First-principles data

Crystal & Symmetry & System & Theory & Zero phonon line (electron capture at charge +1) [eV] & Relaxation energy (electron capture at charge +1) [eV] & Mean phonon energy (electron capture at charge +1) [meV] & Lower bound on the Huang Rhys factor (electron capture at charge +1) & Classical barrier to nonradiative capture (electron capture at charge +1) [eV] & Emission peak if radiative (electron capture at charge +1) [eV] \\
\hline
MgCd4S5 & I-4 & S_i & r2SCAN+rVV10 with HSE06 band edges & 2.02 & 0.46 & 37 & 12.4 & 1.34 & 1.56 \\